Within r2SCAN+rVV10 shifted to the HSE06 gap, In3SBr7 (P3m1) is found to have a refractive index extrapolated to infinite wavelength of 2.10, a high-frequency dielectric constant of 4.39, a refractive index at 589 nm of 2.18, a long-wavelength Δn of 0.036, a birefringence Δn at 589 nm of 0.037 and an Abbe number of 17.